Simulation summary

| crystal | symmetry | case | functional | remark | result |
|---|---|---|---|---|---|
| K2Sr(SeO4)2 | R-3m | - | r²SCAN | - | formation energy -1.71 eV per atom |
| R-3m Bi(0001) on R-3m Bi2Se3(0001) | - | - | r2SCAN+rVV10 with HSE06 band edges | this method failed a lab check: a barrier's change between two metals on one substrate | hole barrier 1.07 eV |
| Nb4MoMn5 | P4/mmm, no. 123 | - | r²SCAN | - | permittivity at 633 nm (ε1) 8.1; permittivity at 633 nm (ε2) 34 |
| InAl2N3 | P3m1, no. 156 | +1.5% axial strain in the [0001] direction | PBEsol+D3(BJ) | - | energy relative to the unstrained cell 2.835 meV/atom; uniaxial stress, positive in tension 5.062 GPa |
| Y4SiSbTe2 | P2/m, no. 10 | - | r2SCAN+rVV10 | - | volume 28.3 Å³ per atom |
| Ag2BeGeO4 | I-4, no. 82 | electron transport | r2SCAN + SOC | The undoped crystal's own electrons and holes change the coefficient by 10 μV/K or more up to 10¹⁸ per cm³ at 900 K, and the second set's often at heavier doping and lower temperature too. Those values hang on the gap, and on giving electrons and holes the same relaxation time. r2SCAN usually makes a gap too narrow. HSE06 gives these bands a gap of 2.16 eV | Seebeck coefficient at 600 K (doping 1e+18 per cm³) -443 μV/K; Seebeck coefficient at 600 K (doping 1e+19 per cm³) -250 μV/K; Seebeck coefficient at 600 K (doping 1e+20 per cm³) -92 μV/K |
| VFe3Si2 | C2/m | double counting: fixed, bands: r2scan, kelvin: 600 | r2SCAN+DMFT at 600 K with a fixed double counting | with mostly assumed scattering | paramagnet's electronic thermal conductivity at 600 K by DMFT 4.5 W/(m K) |
| CaScCuSe3 | P21/m, no. 11 | - | PBEsol | - | theoretical band gap 0.29 eV |
| SrSc4Cu5 | P4/mmm, no. 123 | - | r²SCAN | - | nearest neighbours (Sc–Cu) 2.71 Å; nearest neighbours (Sr–Cu) 3.25 Å |
| V3Co4Ge4 | Immm, no. 71 | - | PET-OMat-S (machine-learned potential) | - | shear modulus (Hill average) 60.10 GPa; Young's modulus (Hill average) 160.8 GPa; Poisson's ratio (Hill average) 0.338; longitudinal speed of sound in a polycrystal 5.637 km/s; transverse speed of sound in a polycrystal 2.788 km/s; elastic Debye temperature 393.7 K |
| Ba2NbWO6 | Fm-3m, no. 225 | - | r2SCAN+U | - | quadrupole coupling size (O) 1.98 MHz; highest NQR line (O) 0.591 MHz |
| SbSe2 | C2/m | at 300 K | r2SCAN+rVV10 | - | frequency below which heat is carried (50%) 36 cm-1; frequency below which heat is carried (90%) 97 cm-1 |
| TlPuO(AsO4) | C2/c, no. 15 | - | r2SCAN+U | - | electrons per atom (filled shells, O 2p) 4.8; band centre from the valence band top (filled shells, O 2p) -3.10 eV |
| PbFe3(P2O7)2 | P21/c, no. 14 | - | r2SCAN+U | - | nearest neighbours (P–O) 1.51 Å; nearest neighbours (Fe–O) 2.08 Å; nearest neighbours (Pb–O) 2.61 Å |
| CoCuSn2 | P-3m1 | - | r2SCAN+rVV10 | - | volume 17.3 Å³ per atom |
| Ag2MgSnSe4 | I-42m, no. 121 | - | r2SCAN+rVV10 shifted to the HSE06 gap | - | refractive index at 589 nm (across c) 2.76; refractive index at 589 nm (along c) 3.04 |